Computed values

- I-42d ZnSnAs2(101) on Fm-3m Li2O(111): r2SCAN+rVV10 work of separation 0.34 J m⁻², minimum interfacial distance 1.97 Å, interface dipole Δ 1.51 eV
- ZrTiPbO2 in Cmcm: DFT-PBEsol D(E) averaged from about 0.2 eV below to about 0.2 eV above E<sub>F</sub> 0.645 states/eV per atom, spin polarisation of the electronic states near the Fermi level 31.57 %, highest spin magnetic moment among all atomic sites 0.433 μ_B
- cubic perovskite lanthanum chromite: r2SCAN+U O 2p orbital occupancy per atom 4.9, VBM-referenced center of mass of the occupied O 2p partial DOS -3.59 eV
- GeSe<sub>2</sub> in Fdd2: r2SCAN + spin-orbit coupling (remark: The holes are so heavy that they may hop rather than move in bands, which the calculation assumes) undoped Seebeck coefficient at 900 K -854 μV K⁻¹
- Ba<sub>3</sub>In<sub>9</sub>Sn<sub>2</sub> intermetallic in Immm: DFT-r2SCAN N(E<sub>F</sub>) with SOC 0.42 per eV per atom
- CrB-type VB in Cmcm: DFT-r2SCAN compliance coefficient S11 (0 K) 2.13 1/TPa, compliance coefficient S22 (0 K) 1.59 1/TPa, compliance coefficient S33 (0 K) 1.69 1/TPa, compliance coefficient S12 (0 K) -0.35 1/TPa, compliance coefficient S13 (0 K) -0.46 1/TPa, compliance coefficient S23 (0 K) -0.10 1/TPa
- RbRhNpSe3 in P21/m: DFT-HSE06 theoretical E<sub>g</sub> 0.00 eV
- lanthanum silver gallium sulfide La<sub>2</sub>AgGaS<sub>5</sub> in Cmc2<sub>1</sub>: DFT-r2SCAN root-mean-square displacement of Ag along one axis at 298 K 0.155 Å, root-mean-square displacement of La along one axis at 298 K 0.096 Å, root-mean-square displacement of Ga along one axis at 298 K 0.096 Å, root-mean-square displacement of S along one axis at 298 K 0.099 Å
- Zr<sub>18.18</sub>Al<sub>18.18</sub>O<sub>63.64</sub> glass, electrons trapped by the film itself: DFT-HSE06 (remark: this method failed its lab check; a learned potential made the glass) site-to-site spread (1σ) of the (0/-1) transition level above the valence band maximum 0.18 eV, site-to-site spread (1σ) of the (-1/-2) transition level above the valence band maximum 0.28 eV, site-to-site spread (1σ) of the (0/-2) transition level above the valence band maximum 0.11 eV
- Li<sub>2</sub>B<sub>4</sub>O<sub>7</sub> in I4<sub>1</sub>cd: rev-vdW-DF2, Reuss's bound, as under hydrostatic pressure incompressibility 36 GPa
- MgPd5Te in P4/mmm: DFT-r2SCAN ε<sub>2</sub> at 3 eV excluding the intraband (Drude) term 10, ε<sub>2</sub> at 5 eV excluding the intraband (Drude) term 5.0
- SiTe in Cmc2<sub>1</sub>, light: sun, lifetime: 1, gap: HSE06, bands: semilocal: HSE06, with r2SCAN's spin-orbit correction theoretical cell absorber E<sub>g</sub> 0.93 eV [lab value: SiTe (amorphous): optical gap = 1.24 eV (mobility edge to mobility edge transition, pump-probe reflectivity)]
- C<sub>3</sub>H<sub>5</sub>N<sub>5</sub>O<sub>6</sub> in P-1: DFT-HSE06 theoretical E<sub>g</sub> 3.64 eV
- cobalt nickel arsenide CoNiAs<sub>2</sub> in P-3m1: DFT-r2SCAN average Bader volume of Co 10.6 Å3, average Bader volume of Ni 10.9 Å3, average Bader volume of As 16.8 Å3
- ordered BeSn<sub>0.5</sub>Si<sub>0.5</sub>As<sub>2</sub> in I-4: HSE06 + spin-orbit coupling Seebeck coefficient along a at zero doping and T = 600 K -99 μV K⁻¹, Seebeck coefficient along a at zero doping and T = 900 K -42 μV K⁻¹, intrinsic Seebeck coefficient along the c axis at 600 K 429 μV K⁻¹, intrinsic Seebeck coefficient along the c axis at 900 K 364 μV K⁻¹
- rhodium tin arsenide Rh<sub>2</sub>SnAs in P2<sub>1</sub>/c: r2SCAN+rVV10 density ρ 9.94 g/cm³, energy relative to competing phases -66 meV/atom, crystal binding energy relative to isolated atoms 5.14 eV/atom, density of states at the Fermi energy 0.18 per eV per atom
- La2HfN2Se2 in I4/mmm: DFT-r2SCAN average Bader volume of La 20.0 Å3, average Bader volume of Hf 10.8 Å3, average Bader volume of N 14.1 Å3, average Bader volume of Se 30.9 Å3
- stannite Cu2HgSnTe4, Hg_Cu, at the allowed chemical potentials that minimize its formation energy: r2SCAN+rVV10 with HSE06 band edges (remark: further charges may be stable) defect formation energy at mid-gap 0.25 eV
- Ba4PtSi3 in Pmm2: DFT-r2SCAN absorption cross section per particle volume (C<sub>abs</sub>/V) for a small sphere immersed in water, 400 to 700 nm 16 μm²/μm³, absorption cross section per particle volume (C<sub>abs</sub>/V) for a small sphere immersed in water, 700 to 1350 nm 7.1 μm²/μm³
- Sr4As2ClBr in P2/m: DFT-r2SCAN V/N 32.3 Å3/atom
- PbAl12O19 in P63/mmc: DFT-r2SCAN density ρ 4.68 g/cm³ [lab value: density = 4590 kg/m³]
- Ag<sub>2</sub>CdGeTe<sub>3</sub>Se in Cm, calculated at 300 K: r2SCAN+rVV10 phonon frequency below which 50% of the heat is carried 22 cm^-1, phonon frequency below which 90% of the heat is carried 81 cm^-1
- Si<sub>0.54</sub>Zr<sub>0.25</sub>Al<sub>0.21</sub>O<sub>0.74</sub>N<sub>0.77</sub> glass: r2SCAN+rVV10 (remark: a learned potential made the glass; this method failed its lab check; its conductivities tend to be low) Allen-Feldman thermal conductivity at room temperature 0.989 W/m-K, thermal diffusivity a (T = 300 K) 0.462 mm²/s
- TaPt<sub>12</sub>Sn<sub>3</sub> intermetallic in P4/mmm: DFT-r2SCAN density of states at the Fermi level 0.20 per eV per atom
- Ti<sub>2</sub>AgAu intermetallic in Pmm2, SL with (m, n) = (1, 1): DFT-PBEsol V/N 16.3 Å3/atom
- chromium selenide Cr<sub>2</sub>Se<sub>3</sub> in P-31c: DFT-r2SCAN root-mean-square displacement of Cr along one axis at 298 K 0.079 Å, root-mean-square displacement of Se along one axis at 298 K 0.083 Å
- indium gold antimonide In<sub>4</sub>AuSb<sub>5</sub> in R-3m: DFT-r2SCAN formation enthalpy -0.05 eV/atom
- LiGdNiPb intermetallic in F-43m: DFT-r2SCAN Gd-projected spin moment magnitude from a calculation with spin-orbit coupling 7.08 μ_B
- yttrium zirconium gallium carbide Y<sub>2</sub>Zr<sub>4</sub>Ga<sub>3</sub>C<sub>3</sub> in C2/c: DFT-r2SCAN average Bader volume of Y 16.2 Å3, average Bader volume of Zr 14.0 Å3, average Bader volume of Ga 26.0 Å3, average Bader volume of C 15.8 Å3
- CsRbH2I4 in I422: DFT (LDA) lowest q = 0 optical phonon frequency ν<sub>opt</sub> (minus sign if imaginary) 17.36 cm^-1
- ZnTa<sub>2</sub>(P<sub>2</sub>O<sub>7</sub>)<sub>3</sub> in P2<sub>1</sub>/c: DFT-r2SCAN energy separation between the two highest valence bands 0.00 eV
- Mg3Ni2Ge in Fd-3m: DFT-r2SCAN magnetization M 0.00 μB/atom